Calculated properties

At the DFT (r2SCAN) level, a neutral P vacancy in hexagonal P1 Ti1 [#194] (site 2c at 1/3 2/3 0.25, P-rich) shows a formation energy before geometry optimization of 3.93 eV and a change in total magnetic moment of 0.0 μB.

At the DFT (r2SCAN) level, a neutral La vacancy in CaLaPt [F-43m] (La-rich) shows a formation energy before geometry optimization of 2.18 eV and a change in total magnetic moment of 0.0 μB.

According to DFT (r2SCAN), a neutral Sr vacancy in orthorhombic Ir1 O5 Sr2 [#62] (site 4c at 0.02 0.25 0.21, Sr-rich) (remark: Another defect let the crystal relax to a form that is 4 meV per atom lower, so the crystal is unstable at 0 K) has a formation energy before geometry optimization of 9.13 eV and a change in total magnetic moment of 0.2 μB.

According to r2SCAN+rVV10, a neutral Te vacancy in hexagonal Co1 Ho6 Te2 [#189] (Te-rich) has a formation energy before geometry optimization of 4.69 eV.

At the r2SCAN+rVV10 level, a neutral Te vacancy in tetragonal Ag1 In1 Mn2 Te4 [#121] (Te-rich) shows a formation energy before geometry optimization of 3.82 eV and a change in total magnetic moment of 0.0 μB.

According to DFT (r2SCAN), a neutral Tb vacancy in TbSnGe [Cmcm] (Tb-rich) has a formation energy before geometry optimization of 4.42 eV.

At the DFT (r2SCAN) level, a neutral In vacancy in hexagonal In5 La3 Rh1 [#189] (site 2d at 1/3 2/3 0.5, In-rich) shows a formation energy before geometry optimization of 1.62 eV and a change in total magnetic moment of 0.0 μB.

According to DFT (r2SCAN), a neutral Sr vacancy in tetragonal Ba7 O24 Sr1 Ti8 [#107] (Sr-rich) has a formation energy before geometry optimization of 10.59 eV and a change in total magnetic moment of 1.9 μB.

At the DFT (r2SCAN) level, a neutral Al vacancy in hexagonal Al5 W1 [#182] (site 6g at 0.66 0 0, Al-rich) shows a formation energy before geometry optimization of 2.24 eV and a change in total magnetic moment of 0.0 μB.

According to DFT (r2SCAN), a neutral Ca vacancy in monoclinic Ca4 O9 Ru2 [#14] (site 2a at 0 0 0, Ca-rich) has a formation energy before geometry optimization of 8.76 eV and a change in total magnetic moment of 0.0 μB.

According to DFT (r2SCAN), a neutral P vacancy in triclinic Ca1 P3 [#2] (site 2i at 0.37 0.68 0.89, P-rich) has a formation energy before geometry optimization of 1.86 eV.

At the DFT (r2SCAN) level, a neutral N vacancy in rhombohedral Ag3 N1 O3 Se1 [#161] (N-rich) shows a formation energy before geometry optimization of -0.12 eV and a change in total magnetic moment of 1 μB.